Computed values

| formula | space group | theory | remark | result |
|---|---|---|---|---|
| Fe76B14Nb10 metallic glass | - | r2SCAN meta-GGA | a learned potential made the glass | mass density 7.60 g/cm³ |
| Mg3HgZn4S8 | P3m1 | r2SCAN meta-GGA | - | ρ 3.821 g/cm³; mean nearest-neighbour (NN) spacing 2.375 Å; unit-cell parameter a 3.925 Å; unit-cell edge length c 25.78 Å; ⟨d⟩ from the S site to its 4 NNs 2.410 Å |
| S3 Zn2 | Pna2_1 | r²SCAN+rVV10 | - | ρ 3.82 g/cm³; E_hull (compound itself excluded from the hull) 212 meV per atom; cohesive energy per atom 3.09 eV per atom |
| Co5 Ge1 | P-3m1 | r2SCAN meta-GGA | - | ρ 8.96 g/cm³; cohesive energy per atom 4.58 eV per atom; density of states at the Fermi level 0.80 per eV per atom |
| Pt1 Ti1 Zn2 | F-43m | r2SCAN meta-GGA | - | ρ 10.67 g/cm³; E_hull (compound itself excluded from the hull) 10 meV per atom; cohesive energy per atom 3.93 eV per atom; density of states at the Fermi level 0.38 per eV per atom |
| Ba6Sr5Mg | Immm | r2SCAN meta-GGA | - | ρ 3.06 g/cm³ |
| CrB-type ThPt | - | r2SCAN meta-GGA | - | ρ 14.38 g/cm³; E_hull (compound itself excluded from the hull) -138 meV per atom; cohesive energy per atom 7.10 eV per atom; density of states at the Fermi level 0.61 per eV per atom |
| a-Se69Ge31 | - | r²SCAN+rVV10 | a learned potential made the glass | mass density 4.140 g/cm³; E-modulus 15.531 GPa; mean coordination 2.620; avg. bond length 2.378 Å; energy of formation -0.183 eV per atom |
| Hf1 Mn1 Zn2 | P2_1 | r2SCAN meta-GGA | - | ρ 9.55 g/cm³; E_hull (compound itself excluded from the hull) 36 meV per atom; cohesive energy per atom 3.32 eV per atom; density of states at the Fermi level 0.60 per eV per atom |
| Ti3AlN | Pm-3m | r2SCAN meta-GGA | - | ρ 4.41 g/cm³; E_hull (compound itself excluded from the hull) 55 meV per atom; cohesive energy per atom 5.52 eV per atom; density of states at the Fermi level 0.78 per eV per atom |
| O6 Ta1 U1 Yb2 | C2/m | r²SCAN+U | - | ρ 10.36 g/cm³ |
| Fe4 Ga1 Mn1 | P-1 | r2SCAN meta-GGA | - | ρ 7.70 g/cm³; E_hull (compound itself excluded from the hull) 50 meV per atom; cohesive energy per atom 4.17 eV per atom; density of states at the Fermi level 0.57 per eV per atom |
| GdCuSb2 | P4/nmm | r2SCAN meta-GGA | - | ρ 8.33 g/cm³ |
| a-Te53Ge25Ga22 | - | r²SCAN+rVV10 | a learned potential made the glass | mass density 5.36 g/cm³ |
| ZnMnO2 | R-3m | r²SCAN+U | - | ρ 6.12 g/cm³; E_hull (compound itself excluded from the hull) 61 meV per atom |
| Cu4 Pd4 Pt1 Zn1 | R3m | HSE06+D3 | - | ρ 12.15 g/cm³; E_hull (compound itself excluded from the hull) 10 meV per atom |